| Compound | Symmetry | System | Theory | Remark | Result |
|---|---|---|---|---|---|
| Pt3Au2 | R-3m | - | r2SCAN meta-GGA | - | unscreened Drude plasma energy 6.80 eV; unscreened plasma energy (minimum over polarisation directions) 5.92 eV; quasi-static Q_LSPR (−ε_1/ε_2) at 633 nm 0.78; α_s (opaque sample) 27 %; luminous transmittance of a 10 nm thick film 23 %; bandwidth of hyperbolic dispersion 0.00 eV |
| orthorhombic BiIn2S4 | Imma | (1 1 0) facet, outermost layer In, subsurface S | r2SCAN+rVV10 | - | work function φ 3.99 eV |
| TaRu(110) (P4/mmm) on a Ba3P2O8(01-15) (R-3m) substrate | - | - | r2SCAN+rVV10 | - | minimum atom–atom distance between film and substrate 2.11 Å; interfacial dipole 2.43 eV |
| amorphous Ni50W24Ta14B12 | - | - | r2SCAN meta-GGA | a learned potential made the glass | harmonic specific heat at 500 K 0.239 J/g·K; harmonic specific heat at 600 K 0.242 J/g·K |
| orthorhombic Gd2VO5 | Pnma | - | r2SCAN+U | - | site magnetic moment (max.) 6.87 Bohr magnetons; saturation magnetization 0.00 T; FM stabilisation energy against the most favourable competing order -2 meV per magnetic atom |
| monoclinic CuOsCl6 | C2/m | - | r2SCAN+rVV10 | - | minimum Os–Cl interatomic distance 2.27 Å; minimum Cu–Cl interatomic distance 2.28 Å |
| trigonal LaCr(PO4)2 | P-3 | - | r2SCAN + spin-orbit coupling | - | Cr orbital magnetic moment (spin quantization axis along c) -0.026 Bohr magnetons; orbital moment per Cr atom (M ∥ a) -0.027 Bohr magnetons |
| Sr2MnO3 | Immm | - | PBEsol+SOC | - | density of states within about 0.2 eV of the Fermi energy 0.179 states/eV per atom; largest atomic spin magnetic moment 3.192 Bohr magnetons; maximum absolute m_orb over all atomic sites 0.022 Bohr magnetons |